Computed values

Within r2SCAN+U, triclinic Fe(SeO4)F (P-1, No. 2) is found to have a largest spin moment within a sphere of 4.03 μB. cubic Ta4Fe7Si6 (Im-3m, No. 229) was studied in DFT (r2SCAN), where its mean Bader basin volume (Ta) equals 13.1 Å³, its mean Bader basin volume (Fe) equals 11.6 Å³ and its mean Bader basin volume (Si) equals 13.7 Å³. orthorhombic HgP2 (Pna21, No. 33) was studied in DFT (r2SCAN) (remark: signs depend on the cell's orientation), where its electrons' part of the Pockels coefficient (r23) equals 0.14 pm/V, its electrons' part of the Pockels coefficient (r51) equals -0.92 pm/V, its electrons' part of the Pockels coefficient (r13) equals -0.90 pm/V, its electrons' part of the Pockels coefficient (r33) equals 1.22 pm/V and its electrons' part of the Pockels coefficient (r42) equals 0.14 pm/V. rhombohedral MgInGaO4 (R3m, No. 160) was studied in DFT (r2SCAN), where its bulk modulus equals 169 GPa. non-crystalline GeTeSe (atomic ratio Ge:Te:Se = 20:32:48) was studied in r2SCAN+rVV10 (remark: a learned potential made the glass; this method failed its lab check; its conductivities tend to be low), where its Allen-Feldman thermal conductivity (100 K) equals 0.118 W/(m K), its Allen-Feldman thermal conductivity (150 K) equals 0.123 W/(m K), its Allen-Feldman thermal conductivity (200 K) equals 0.125 W/(m K), its Allen-Feldman thermal conductivity (250 K) equals 0.126 W/(m K), its Allen-Feldman thermal conductivity (400 K) equals 0.127 W/(m K) and its Allen-Feldman thermal conductivity (500 K) equals 0.127 W/(m K). cubic Mn3Si (Pm-3n, No. 223) (at p = 6 GPa) was studied in hybrid DFT (HSE06) (remark: doubtful: the cell isn't fully relaxed), where its density of states within about 0.2 eV of the Fermi level equals 0.443 states/eV per atom, its spin polarisation near the Fermi level equals -17.57 % and its largest spin moment on one atom equals 3.418 μB. Experimentally, Mn3Si (Heusler type, Fm-3m) at ambient pressure has an ordered moment of 2 μB (for Mn, Mn I site, approximate). Within DFT (r2SCAN), tetragonal Ta6CrPt (I4/mmm, No. 139) is found to have an interband ε2 (0.5 eV) of 93, an interband ε2 (0.75 eV) of 63, an interband ε2 (1 eV) of 54, an interband ε2 (1.25 eV) of 46, an interband ε2 (1.5 eV) of 35 and an interband ε2 (2 eV) of 23. FeTaSe3 (P21/m) was studied in rVV10 (remark: not the ground state), where its Poisson's ratio (Hill average) equals 0.277. cubic TiRuRhAl (F-43m, No. 216) (T/K = 300) was studied in DFT (r2SCAN), where its lattice thermal conductivity equals 34 W/(m K), its isotopically pure lattice thermal conductivity equals 38 W/(m K), its lattice thermal conductivity in 100 nm grains equals 20 W/(m K), its lattice thermal diffusivity equals 13 mm²/s, its isochoric heat capacity equals 2.68 MJ/(m³ K) and its heat capacity weighted anharmonic linewidth percent of frequency equals 0.29. orthorhombic Ba2AuGa3 (Fmmm, No. 69) was studied in DFT (r2SCAN), where its width of hyperbolic range equals 0.00 eV and its mean interband ε2 from 800 to 2500 nm equals 26. Within DFT (r2SCAN), half-Heusler TiIrSn is found to have a mean spins with what they induce (Ti) of 0.95 μB. Within DFT (r2SCAN), a (101)-oriented tetragonal Bi2O2S surface (I4/mmm, No. 139) (top layer Bi, then O, from the bulk band edges) is found to have a surface ionization energy of 4.50 eV. Within r2SCAN+rVV10, PbSbF7 (P-1) is found to have a shear modulus of 20.0 GPa, a Young's modulus of 51.5 GPa, a Poisson ratio of 0.28, a density of 6.31 g/cm³, a hydrostatic bulk modulus of 38.7 GPa and a universal anisotropy index of 0.70. A vacancy on the Mg sublattice in tetragonal CuMg2InS4 (I-42m, No. 121) (growth conditions most conducive to defect formation) was studied in r2SCAN with HSE06 band edges (remark: further charges may be stable), where its formation energy with Fermi level at valence band top (charge +2) equals 2.44 eV, its formation energy with Fermi level at valence band top (charge 0) equals 2.32 eV, its formation energy with Fermi level at valence band top (charge -1) equals 2.52 eV and its formation energy with Fermi level at valence band top (charge -2) equals 4.04 eV. Within r2SCAN with HSE06 band edges, a F-on-S antisite in tetragonal BaAgSF (P4/nmm, No. 129) (remark: further charges may be stable) is found to have a zero phonon line (hole capture at charge -1) of 1.36 eV, a relaxation energy (hole capture at charge -1) of 0.63 eV, a mean phonon energy (hole capture at charge -1) of 21 meV, a lower bound on the Huang Rhys factor (hole capture at charge -1) of 29.7, a classical barrier to nonradiative capture (hole capture at charge -1) of 0.21 eV and an emission peak if radiative (hole capture at charge -1) of 0.73 eV. Within DFT (r2SCAN), tetragonal Y5Pd2Te (I4/mcm, No. 140) is found to have an interband ε2 (0.5 eV) of 69, an interband ε2 (0.75 eV) of 46, an interband ε2 (1 eV) of 33, an interband ε2 (1.25 eV) of 26, an interband ε2 (1.5 eV) of 23 and an interband ε2 (2 eV) of 12.